Computed values

Crystal	Space group	System	Theory	Remark	Result
Na3Sr2TaS6	C2/m, #12	-	r²SCAN	-	size of the Ta NMR quadrupolar coupling CQ 528 MHz; highest nuclear quadrupole resonance frequency of tantalum 111 MHz
Ni2PtO4	Cmmm, #65	-	r²SCAN+U	-	largest local moment 1.69 μ_B; μ0M 0.00 T; energetic preference for ferromagnetism over the lowest-lying alternative ordering -84 meV per magnetic atom
Ca3NiCu	P21/m, #11	-	r²SCAN	-	orbital-resolved DOS at EF for Ca 3d (eV⁻¹ per Ca atom) 0.42; orbital-resolved DOS at EF for Ni 3d (eV⁻¹ per Ni atom) 0.54; orbital-resolved DOS at EF for Cu 3d (eV⁻¹ per Cu atom) 0.038
Rb2MnCl4	I4/mmm, #139	-	r²SCAN	not the ground state	enthalpy of formation -2.02 eV atom⁻¹
hexagonal HfB2(11-20)/monoclinic Pb2O3(10-2) junction	-	-	r²SCAN+rVV10	-	shortest distance across the interface 1.45 angstrom; interfacial dipole 0.31 eV
Mg4PdCu3	P4/mmm, #123	-	r²SCAN	-	unscreened Drude ħω_p 8.03 eV; smallest principal value of unscreened ħω_p 7.91 eV; position of the lowest plasmon resonance 11.95 eV; Q_LSP (−ε′/ε″) at 633 nm 1.2; solar absorptance at zero transmittance 18 %; fraction of daylight transmitted by a 10-nm-thick film 29 %
NiAsS	Pca21, #29	(010) surface plane, 11.2 Å film	DFT-LDA	-	electronic DOS in a window of about ±0.2 eV centered on the Fermi energy 0.598 states/eV per atom
CaMg5S6	C2/m, #12	-	r²SCAN	-	hull distance 22 meV per atom; energy of cohesion 4.15 eV atom⁻¹; density 2.64 g/cm³
In2BNP2	Cm, #8	-	r²SCAN	-	density 5.118 g/cm³; average nearest-neighbor distance 1.935 angstrom; lattice constant a 11.85 angstrom; lattice parameter b 3.601 angstrom; length of lattice vector c 5.295 angstrom; ∠(a, c) of the conventional cell 114.7 deg
α-La2WO6	-	W antisite on the La site, site 4b at 0.16 0.01 0.51	r²SCAN with HSE06 band edges	further charges may be stable	zero-phonon transition energy for hole capture by the q = +2 defect 3.16 eV; relaxation energy E_rel (hole capture, initial charge +2) 1.13 eV; mean phonon energy Eph for capture of a hole by the +2 charge state 60 meV; emission maximum assuming radiative hole capture by a center of charge +2 2.03 eV; emission FWHM at 300 K for hole capture in charge state +2 0.68 eV
CsPuP2S7	P21/c, #14	-	r²SCAN+rVV10	-	B/G ratio 1.93; speed of longitudinal sound waves 3.23 km/s; speed of sound (transverse waves) 1.79 km/s; Debye sound velocity vD 1.99 km/s; Debye temperature θD 200 K; amorphous limit of the lattice thermal conductivity 0.43 W m-1 K-1
Cs2PtI2Br4	I4/mmm, #139	-	r²SCAN+rVV10	-	me* (∥ ab) 0.62 m₀; electron effective mass along the c axis 0.27 m₀
AuTeCl7	P-1	-	r²SCAN+rVV10	-	energy offset between the first and second valence bands 0.24 eV
CeRhIn	P-62m, #189	-	r²SCAN	-	μ0M 0.16 T; degree of spin polarisation at the Fermi energy 52 %
C4H5NO3	P212121, #19	at 3 GPa	r²SCAN+rVV10	doubtful	CBM effective mass 5.08 m₀
V13Mo3	Amm2	-	r²SCAN	-	λ_dip (reflectance) 430 nm; reflectance at the local minimum of the reflection spectrum 53 %
FeAuO4	I41md, #109	at 300 K	r²SCAN+U	-	phononic part of the thermal conductivity 16 W m-1 K-1; kL (no isotope scattering) 16 W m-1 K-1; lattice thermal conductivity of a polycrystal with 100 nm grains 9.3 W m-1 K-1; lattice component of thermal diffusivity 5.5 mm²/s; isochoric heat capacity Cv 2.86 MJ/(m³ K); heat-capacity-weighted anharmonic linewidth-to-frequency ratio in percent 0.98
Cd2LuSbO6	C2/m	-	PBEsol+D3	-	enthalpy of formation -1.96 eV atom⁻¹
BaSr2O	Fd-3m	(111) surface, ending in half a plane of Sr over Ba	r²SCAN+rVV10	-	electron work function 2.47 eV
RbGaCr2O8	C2/m, #12	-	r²SCAN	-	volume 15.6 Å3/atom
C5H6O4S3	C2/c, #15	-	r²SCAN+rVV10	-	B/G ratio 1.99; speed of longitudinal sound waves 3.97 km/s; speed of sound (transverse waves) 2.18 km/s; Debye sound velocity vD 2.43 km/s; Debye temperature θD 323 K; amorphous limit of the lattice thermal conductivity 0.92 W m-1 K-1
MgIr2	P63/mmc	(10-11) surface	GGA-PBEsol	-	surface energy σ 2.04 J/m^2
tetragonal SnF4(001)/cubic ZnSe(100) junction	-	-	r²SCAN+rVV10	-	work of interfacial separation 0.409 J/m^2; shortest distance across the interface 2.29 angstrom; interfacial dipole 1.21 eV
La2Ni3InSi4	P-4m2	-	r²SCAN	-	mean Bader charge on lanthanum atoms 1.48 e; mean Bader charge on nickel atoms -0.62 e; mean Bader charge on indium atoms 0.17 e; mean Bader charge on silicon atoms -0.32 e